Simulation summary

1. Al2FeMn, (110)-oriented film, thickness of about 8 Å, with substitution of the outermost Fe by Ru: DFT-r2SCAN (remark: doubtful) density of states within about 0.2 eV of the Fermi level 0.449 states/eV per atom, spin polarisation near the Fermi level 0.19 %, largest spin moment on one atom 3.512 μB
2. PbSrTeO6 in P312: MACE-MPA-0 (machine-learned potential) elastic constant C44 31.22 GPa, Poisson's ratio (Hill average) 0.294, longitudinal speed of sound in a polycrystal 4.656 km/s, transverse speed of sound in a polycrystal 2.515 km/s, elastic Debye temperature 331.5 K
3. C22H20N6O10Zn in P-1: r2SCAN+rVV10 shifted to the HSE06 gap onset of direct absorption at 1 per μm 3.31 eV, theoretical onset above band gap 0.42 eV, onset of direct absorption at 10 per μm 3.33 eV, direct absorption at 589 nm 0.00 per μm, efficiency of an ideal solar cell 0.5 μm thick by direct absorption 1.9 %
4. CsSbO2 in C2/c: DFT-HSE06 theoretical band gap 3.4 eV
5. PtPd3B in Immm: DFT-r2SCAN electrons per atom (filled shells, Pd 4d) 9.3, band centre from the Fermi level (filled shells, Pd 4d) -2.71 eV, electrons per atom (filled shells, Pt 5d) 8.9, band centre from the Fermi level (filled shells, Pt 5d) -3.52 eV, electrons per atom (filled shells, B 2p) 2.3, band centre from the Fermi level (filled shells, B 2p) -5.37 eV
6. Sr3Ru4Sn4 in I-43m: DFT-r2SCAN field gradient Vzz (Sr) -11.9 ×10²¹ V/m², field gradient's asymmetry (Sr) 0.00, quadrupole coupling size (Sr) 87.9 MHz, highest NQR line (Sr) 14.7 MHz, field gradient Vzz (Ru) -2.46 ×10²¹ V/m², field gradient's asymmetry (Ru) 0.00
7. TeO2 in P2_12_12_1: GW (G0W0@HSE06) theoretical widest gap near the Fermi level 4.887 eV, theoretical gap between filled and empty levels 4.887 eV; vs measured: TeO2 (amorphous): optical gap 3.79 eV (bulk glass)
8. NpNa2RbI6 in R3: r2SCAN+rVV10 shifted to the HSE06 gap refractive index at long wavelengths 1.81, electronic permittivity 3.26, refractive index at 589 nm 1.85, birefringence at long wavelengths 0.019, birefringence at 589 nm 0.024, Abbe number 28
9. Rb2PbZr3O8 in R3m: DFT-r2SCAN energy above hull 61 meV/atom, cohesive energy 6.03 eV/atom, density 5.18 g/cm³, formation energy with spin-orbit coupling -2.867 eV/atom
10. GaInCs2S4 in Fddd: r2SCAN+rVV10 energy above hull 67 meV/atom, cohesive energy 3.62 eV/atom, density 3.77 g/cm³
11. Ga2Se3O9 in P6_3/m: DFT-r2SCAN mean on site force constant (Ga) 272 N/m, mean on site force constant (Se) 516 N/m, mean on site force constant (O) 245 N/m
12. SrZr(PO4)2 in P-1, (011) surface, ending in O (out of 3 O) over 2 O (out of 3 O) and O, from the bulk band edges: DFT-r2SCAN surface ionization energy 8.2 eV
13. Al3Hf4 in P6/mmm: DFT-HSE06 volume 19 Å³/atom
14. CaBrCl in Cmmm: HSE06@PBE theoretical smallest direct gap 6.341 eV
15. PdRb4Si2O7 in P-1: DFT-HSE06 theoretical least direct gap 4.14 eV, theoretical band gap with spin-orbit coupling 3.99 eV
16. FeKCl2F in P4/mmm: r2SCAN+U mean Bader charge (K) 0.87 e, mean Bader charge (Fe) 1.48 e, mean Bader charge (Cl) -0.77 e, mean Bader charge (F) -0.81 e
17. CdGe2O5 in P-1: DFT-HSE06 electronic permittivity 3.69, refractive index 1.92, birefringence 0.058, reflectance below the gap 0.099, electronic polarisability 10.1 Å³ per formula unit
18. VTi3Te6 in R-3: PET-OMat-S (machine-learned potential) elastic constant C44 47.10 GPa, Poisson's ratio (Hill average) 0.176, longitudinal speed of sound in a polycrystal 3.594 km/s, transverse speed of sound in a polycrystal 2.253 km/s, elastic Debye temperature 252.6 K
19. Al3InSb2As2 in P3m1: PET-MAD-S 1.6 (machine-learned potential) formation energy -0.3 eV/atom
20. GaAu in P2_1/m, cell parameters taken from AuAl: HISS theoretical band gap 0.0 eV; vs measured: unstrained GaAu (B31, Pnma): band gap 0 eV (a metal, no gap)
21. Tl2Zn3RuF12 in R-3m: DFT-r2SCAN sizes of spin moments (with spin-orbit coupling, Ru) 1.19 μB, net spin moment (with spin-orbit coupling) 1.99 μB per formula unit
22. PdHf3 in P4/mmm: DFT-r2SCAN states at Fermi level with spin-orbit coupling 0.91 per eV per atom
23. SnGe5Te7 in Cmc21: r2SCAN+rVV10 formation energy -0.1 eV/atom
24. UTl2Cl6 in P2_1/c: r2SCAN+U electron mass (at 3° from c) 34 m_e